{"compound": "orthorhombic Ge1 K2 P2", "space_group": "Ibam, #72", "method": "r²SCAN+rVV10", "cell volume V [Å³]": 557.0, "number of formula units Z": 4, "volume per atom [Å³]": 27.85}